{"compound": "VTiW2S5Te3", "space_group": "#8", "method": "PBE+D3(BJ)", "cell volume [Å³]": 471.8, "number of formula units Z": 2}
{"compound": "B2NP", "space_group": "P3m1", "method": "rev-vdW-DF2", "unit cell volume [Å³]": 35.31, "number of atoms in the cell": 4}
{"compound": "IrLaH6", "space_group": "#166", "method": "r2SCAN", "volume of the conventional unit cell (hexagonal axes) [Å³]": 225.5, "number of atoms in the cell": 24}
{"compound": "Pb2TiRuO6", "space_group": "P4/mmm", "method": "MACE-MPA-0 (machine-learned potential)", "unit cell volume (10 atoms) [Å³]": 126.8}
{"compound": "SnSi3", "space_group": "#166", "method": "r2SCAN", "cell volume V (hexagonal axes, 12 atoms) [Å³]": 297.7}
{"compound": "Co4Mn", "space_group": "#87", "method": "r2SCAN", "cell volume V (10 atoms) [Å³]": 114.5}
{"compound": "LiTaS2", "space_group": "P21/m", "method": "r2SCAN", "unit cell volume (8 atoms) [Å³]": 128.9, "volume per atom [Å³]": 16.11}
{"compound": "Al2NAs", "space_group": "#8", "method": "r2SCAN", "volume of the unit cell (Z = 6) [Å³]": 377.4}
{"compound": "Cd2Cs4Br3Cl5", "space_group": "#6", "method": "r2SCAN+rVV10", "volume of the unit cell (14 atoms) [Å³]": 511.1}
{"compound": "Ni2HgGe", "space_group": "Fm-3m", "method": "PBEsol", "cell volume [Å³]": 221.1, "number of atoms in the cell": 16}
{"compound": "Ti4MoN5", "space_group": "#139", "method": "SevenNet-0 (machine-learned potential)", "volume of the unit cell (20 atoms) [Å³]": 194.6}
{"compound": "Sc3Pb2", "space_group": "R-3m", "method": "HSE06", "unit cell volume (hexagonal axes, Z = 6) [Å³]": 805.6}
{"compound": "Rb6Te2SeS", "space_group": "#143", "method": "r2SCAN+SOC", "conventional cell volume [Å³]": 416.7, "number of atoms in the cell": 10}
{"compound": "Bi", "space_group": "P63/mmc", "method": "PET-OMat-S (machine-learned potential)", "volume of the conventional unit cell [Å³]": 62.08, "number of atoms in the cell": 2}
{"compound": "VSeSN3Cl2", "space_group": "#2", "method": "r2SCAN+D3(BJ)", "unit cell volume [Å³]": 297.8, "number of atoms in the cell": 16}
{"compound": "Rh4SiP", "space_group": "#123", "method": "r2SCAN", "conventional cell volume (Z = 1) [Å³]": 84.84, "volume per atom [Å³]": 14.14}
{"compound": "In4GaP2As3", "space_group": "#119", "method": "GFN1-xTB (tight binding)", "cell volume V [Å³]": 526.6, "number of atoms in the cell": 20}
{"compound": "CsCl-type LaAg", "space_group": "Pm-3m", "method": "PBE+D3", "volume of the conventional unit cell [Å³]": 54.66, "number of atoms in the cell": 2}
{"compound": "Cr3PbMn4O12", "space_group": "#204", "method": "PBE+U", "conventional cell volume [Å³]": 430.8, "number of atoms in the cell": 40}
{"compound": "Ru2NiTi3", "space_group": "#123", "method": "r2SCAN", "cell volume (6 atoms) [Å³]": 84.60, "volume per atom [Å³]": 14.10}
{"compound": "Sn4PbMgSe6", "space_group": "#10", "method": "SevenNet-l3i5 (machine-learned potential)", "cell volume V (Z = 1) [Å³]": 326.7, "volume per atom [Å³]": 27.23}
{"compound": "chalcopyrite CuGaSe2", "space_group": "I-42d", "method": "CHGNet 0.3.0+D3(BJ) (machine-learned potential)", "conventional cell volume [Å³]": 345.8, "number of atoms in the cell": 16}
{"compound": "CdRhHf4", "space_group": "#123", "method": "rev-vdW-DF2", "volume of the conventional unit cell [Å³]": 121.7, "number of formula units Z": 1}
{"compound": "WCa2K3O6", "space_group": "#12", "method": "r2SCAN+U", "volume of the unit cell (Z = 2) [Å³]": 356.6}
{"compound": "Cu3Mg2Ge", "space_group": "#166", "method": "SG4", "cell volume V (hexagonal axes, Z = 3) [Å³]": 260.3}
{"compound": "GaSb", "method": "PBEsol", "conventional cell volume [Å³]": 228.2, "number of formula units Z": 4, "volume per atom [Å³]": 28.53}
{"compound": "Mg2Li3SbTe2", "space_group": "#119", "method": "r2SCAN", "volume of the unit cell [Å³]": 425.1, "number of atoms in the cell": 16, "volume per atom [Å³]": 26.57}
{"compound": "AlMn2B2 MAB phase", "space_group": "#65", "method": "PET-OMat-S (machine-learned potential)", "volume of the conventional unit cell (Z = 2) [Å³]": 90.45}
{"compound": "Pt2NbLi", "space_group": "#123", "method": "LDA", "unit cell volume [Å³]": 55.48, "number of formula units Z": 1, "volume per atom [Å³]": 13.87}
{"compound": "CuPt-type GaInAs2", "method": "PBE", "unit cell volume (hexagonal axes) [Å³]": 320.3, "number of formula units Z": 3, "volume per atom [Å³]": 26.70}
{"compound": "CdAsP", "space_group": "#24", "method": "LDA", "volume of the unit cell [Å³]": 271.5, "number of formula units Z": 4, "volume per atom [Å³]": 22.63}
{"compound": "AlTa4S8", "space_group": "F-43m", "method": "r2SCAN+rVV10", "volume of the unit cell (52 atoms) [Å³]": 980.7, "volume per atom [Å³]": 18.86}